Simulation summary

r²SCAN predicts that LiNbO3 (lithium niobate) in C2/c, #15 has a volume of the conventional unit cell (40 atoms) of 480.5 Å³. r²SCAN gives Eu2AlSiO6 in C2 a unit cell volume (Z = 4) of 546.0 Å³ and a volume per atom of 13.65 Å³. r²SCAN gives NaInSi2O6 pyroxene a unit cell volume (40 atoms) of 465.2 Å³. PET-OMat-S (machine-learned potential) predicts that La2 Pb1 S6 Sn1 in P21/c, #14 has a unit cell volume of 515.3 Å³ and a number of formula units Z of 2.